compound, symmetry, case, theory, remark, result
CGe9Si2, No. 156, -, GGA-PBEsol, -, volume 20.4 Å³ per atom
GaBP2, Cm, -, GGA-PBEsol, -, volume 15.5 Å³ per atom
cubic TaN(100) with a hexagonal Ru(10-10) overlayer, -, -, r2SCAN+rVV10, -, work of separation 4.19 J/m²; shortest distance across 2.33 Å; contact potential 1.69 eV
ScHf5N5, No. 2, "arsenic-for-nitrogen substitution (As_N) (site 1 of 3), sublattice concentration 1/15", HSE06 hybrid DFT, -, density of states within about 0.4 eV of the Fermi level 0.261 states/eV per atom
Pbca HfO2(010) on Pm-3m TlCl(110), -, -, r2SCAN+rVV10, -, work of separation 1.03 J/m²; shortest distance across 2.33 Å
Na2Al2P2S, No. 12, -, r2SCAN meta-GGA, -, mean lattice thermal conductivity at 300 K 2.230 W/(m K); mean lattice thermal conductivity at 300 K with a single isotope of each element 2.232 W/(m K)
TiCo8, No. 139, -, r2SCAN meta-GGA, -, volume 11.2 Å³ per atom
Pd4AgAu3, P2/m, -, r2SCAN meta-GGA, -, volume 16.1 Å³ per atom
interface between V(110) and HfO2(001) (tetragonal zirconia structure), -, -, r2SCAN+rVV10, this method failed a lab check: a work of adhesion's change between two substrates, work of separation 2.89 J/m²; work of adhesion (at most twice the metal's surface energy) 2.89 J/m²; contact angle 90.6 degrees
interface between Cr(110) and Li-terminated LiAlO2(101) (γ-LiAlO2 type), -, -, r2SCAN+rVV10, this method failed a lab check: a work of adhesion's change between two substrates, work of separation 0.98 J/m²; work of adhesion (at most twice the metal's surface energy) 0.98 J/m²; contact angle 133 degrees
4H-SiC with an a-Y0.8Ti0.2O1.6 overlayer, -, -, r2SCAN with hybrid band edges, a learned potential made the glass, hole barrier 2.186 eV
SrCa2MnBr8, No. 10, -, r2SCAN+U+rVV10, -, nearest neighbours (Mn–Br) 2.69 Å; nearest neighbours (Ca–Br) 2.88 Å; nearest neighbours (Sr–Br) 3.00 Å
HfV2MoO6, No. 146, -, r2SCAN meta-GGA, doubtful, lowest optical phonon at the zone centre (negative if imaginary) 141.1 cm⁻¹
SrAg2GeP, No. 107, -, optB88-vdW, -, volume 21.7 Å³ per atom
W2Pt3, No. 139, -, r2SCAN meta-GGA, -, volume 15.3 Å³ per atom
V2O3(SeO3)2, P21/c, "N on O's site, site 4e at 0.06 0.54 0.84, in the growth that favours it most", r2SCAN+rVV10 with HSE06 band edges, further charges may be stable, formation energy with Fermi level at valence band top (charge +3) 0.38 eV; formation energy with Fermi level at valence band top (charge +2) 0.65 eV; formation energy with Fermi level at valence band top (charge +1) 2.21 eV; formation energy with Fermi level at valence band top (charge 0) 4.15 eV; formation energy with Fermi level at valence band top (charge -1) 6.03 eV
Ca2In7Sn2, No. 12, 119Sn Mössbauer resonance, r2SCAN meta-GGA, -, isomer shift against CaSnO3 or SnO2 (Sn) 2.37 mm/s; quadrupole splitting (Sn) -1.54 mm/s; field gradient Vzz (Sn) 17.7 ×10²¹ V/m²; field gradient's asymmetry (Sn) 0.55
BaCo2Sn2, No. 15, -, r2SCAN meta-GGA, -, plasma frequency 2.22 eV; rms Fermi velocity 3.18 ×10⁵ m/s; resistivity times mean free path 34.0 ×10⁻¹⁶ Ω m²; lowest plasma frequency 1.37 eV; highest plasma frequency 2.76 eV; resistivity times mean free path along best axis 22.5 ×10⁻¹⁶ Ω m²
Ba5Ta2O9Cl2, P63/mmc, -, r2SCAN meta-GGA, -, energy above hull 0.0 meV/atom; cohesive energy 6.22 eV/atom; density 5.45 g/cm³; formation energy with spin-orbit coupling -3.204 eV/atom
B1 lead(II) telluride, -, -, r2SCAN + spin-orbit coupling, "The undoped crystal's own electrons and holes change the coefficient by 10 μV/K or more up to 10¹⁸ per cm³ at 300 K, up to 10¹⁹ at 600 K and up to 10²⁰ at 900 K, and the second set's often at heavier doping and lower temperature too. Those values hang on the gap, and on giving electrons and holes the same relaxation time. r2SCAN usually makes a gap too narrow. HSE06 gives these bands a gap of 0.20 eV", undoped conductivity over relaxation time (300 K) 0.25 ×10¹⁸ per Ω m s; undoped conductivity over relaxation time (600 K) 2.0 ×10¹⁸ per Ω m s; undoped conductivity over relaxation time (900 K) 6.1 ×10¹⁸ per Ω m s
CrRhO4, No. 14, -, r2SCAN+U, -, magnetisation 0.20 T; spin polarisation at Fermi level 79 %
PrZnGa, No. 194, -, r2SCAN meta-GGA, -, mean Bader charge (Pr) 1.43 e; mean Bader charge (Zn) -0.46 e; mean Bader charge (Ga) -0.97 e
rutile titania, No. 136, titanium–oxygen divacancy (v_Ti–v_O), r2SCAN meta-GGA, sensitive to the host's soft mode, binding energy (positive if they attract) (v_O(+2) + v_Ti(-4) → v_O–v_Ti(-2)) 0.98 eV
MgHfO3, P4mm, -, LDA+U, -, mean electron effective mass 0.39 electron masses